Calculated properties

intermetallic CaMn4Al8(100) surface (space group I4/mmm) (top layer CaAl4, then Al) was studied in DFT (r2SCAN), where its work function φ equals 4.08 eV. Within Stillinger-Weber (force field), ordered ZnS0.5Se0.5 (space group P-4m2) is found to have a V/N of 21.5 Å³ per atom. ordered K1.5Na0.5TcO4 (space group C2/m) was studied in DFT (r2SCAN), where its shortest Tc–O bond length equals 1.75 Å, its shortest Na–O bond length equals 2.35 Å and its shortest K–O bond length equals 2.54 Å. Within r2SCAN+rVV10, intermetallic SrPdBi2 (space group Cmcm) is found to have a Re εr at 633 nm wavelength of -2.5 and an ε2 at 633 nm of 12. Within r2SCAN+rVV10, RbMnSbTe3 (space group P21/m) is found to have a calculated electronic band gap of 1.24 eV. Within r2SCAN+rVV10, the rubidium gold gallium chloride Rb2AuGaCl6 (space group P1) is found to have a shortest Ga–Cl bond length of 2.17 Å, a shortest Au–Cl bond length of 2.27 Å and a shortest Rb–Cl bond length of 3.16 Å. intermetallic CsNa3Hg (space group P21/m) was studied in DFT (r2SCAN), where its calculated electronic band gap equals 0.00 eV. Within DFT (r2SCAN), a disordered solid solution of La(Cu0.75Pd0.25)2Si2 (space group I4/mmm) is found to have a mixing enthalpy ΔH_mix of -0.5 meV per atom, a regular-solution interaction parameter of -0.006 eV per shared site, a mass density of 6.57 g/cm³ and an excess volume over the linear Vegard interpolation between end members of 0.2 %. Within MACE-MPA-0+D3(BJ) (machine-learned potential), LuSbI6 (space group C2) is found to have a formation energy per atom of -1.22 eV/atom. the copper nickel fluoride CuNiF8 (space group Imm2) was studied in DFT (r2SCAN), where its modulus of rigidity (G) equals 24 GPa and its Young's modulus of elasticity equals 62 GPa. FrLa(CO3)2 (space group C2/c) was studied in DFT (r2SCAN), where its V/N equals 16.2 Å³ per atom. Within r2SCAN+rVV10, the point defect V_{Si}^{×} in Cs2SiP2 (space group Ibam) (Si-rich) (remark: ends as P on Si's site beside a vacancy of P) is found to have a net magnetic moment change Δμ of 0.0 μB. ordered In0.75Ga0.25As (space group Pmm2) was studied in DFT (LDA) (remark: doubtful: it includes the strain energy of another functional's geometry), where its formation energy per atom equals -0.21 eV/atom. Within DFT (r2SCAN), Ti6MoCo5 (space group Immm) is found to have a largest atomic magnetic moment of 1.35 μB, a net magnetization of 0.22 T, a spin polarization ratio at the Fermi energy (absolute value) of 60 % and a magnetic energy difference ΔE = E_other − EFM (lowest-energy other order) of 47 meV per magnetic atom. the Nb2CS2/single-layer antimonene contact was studied in r2SCAN+rVV10, where its unrelaxed W_sep equals 0.302 J m⁻², its interlayer distance equals 3.261 Å, its work function Φ of the contact equals 5.949 eV and its change in vacuum level upon adsorption of the 2D material equals -0.903 eV. A (001) slab of calcium nickel nitride Ca2NiN2 (space group I4/mmm) (top layer Ca, then N) was studied in DFT (r2SCAN), where its surface energy equals 0.87 J m⁻². Within r2SCAN with HSE06 band edges, the point defect La_{Sr} in potassium strontium cobalt hydride KSrCoH6 (space group F-43m) (remark: further charges may be stable) is found to have a number of unpaired electrons per defect of charge +1 of 0.00 and a number of unpaired electrons per defect of charge 0 of 1. Si0.25Ge0.75/Si on Si(001) was studied in HSE06 + SOC, where its conduction band offset (Si relative to Si0.25Ge0.75) equals -0.272 eV, its valence band offset (Si0.25Ge0.75 relative to Si) equals 0.786 eV, its calculated Eg(Si0.25Ge0.75) equals 0.608 eV and its calculated Eg(Si) equals 1.123 eV. Within r2SCAN+rVV10, the rubidium nickel platinum selenide Rb2Ni2PtSe4 (space group Fmmm) is found to have a V/N of 24.6 Å³ per atom. Within hybrid DFT (HSE06), the sodium neptunium sulfide Na2NpS3 (space group C2/m) is found to have a calculated electronic band gap of 2.59 eV. Free carriers (electrons) in calcium copper arsenide CaCu4As2 (space group R-3m) was studied in r2SCAN + SOC (remark: The undoped crystal's own electrons and holes change the coefficient by 10 μV/K or more up to 10²¹ per cm³ at 300 K, up to 10²¹ at 600 K and up to 10²¹ at 900 K, and the second set's often at heavier doping and lower temperature too. Those values hang on the overlap, and on giving electrons and holes the same relaxation time. r2SCAN can close a real gap. HSE06 gives these bands no gap), where its Seebeck coefficient (1e+18 cm⁻³ doping, 900 K) equals -22 μV K⁻¹, its Seebeck coefficient (1e+19 cm⁻³ doping, 900 K) equals -22 μV K⁻¹, its Seebeck coefficient (1e+20 cm⁻³ doping, 900 K) equals -21 μV K⁻¹ and its Seebeck coefficient (1e+21 cm⁻³ doping, 900 K) equals -18 μV K⁻¹. Within DFT (r2SCAN), LaNiRhSbAs (space group P4/nmm) is found to have a modulus of rigidity (G) of 51.5 GPa, a Young's modulus of elasticity of 135 GPa, a Poisson's coefficient ν of 0.31, a mass density of 8.54 g/cm³, an inverse volume compressibility of 118 GPa and an elastic anisotropy (universal index) of 0.22. Within r2SCAN+rVV10 shifted to the HSE06 gap, the potassium neodymium holmium telluride K3NdHo2Te6 (space group C2/m) is found to have a RI (λ = 589 nm, ⊥ ab plane) of 2.58, a refractive index along the b axis at 589 nm of 2.90 and an index of refraction along a at a wavelength of 589 nm of 2.90. Within hybrid DFT (HSE06), Cd2HgSSe2 (space group P3m1) is found to have a calculated electronic band gap of 0.86 eV.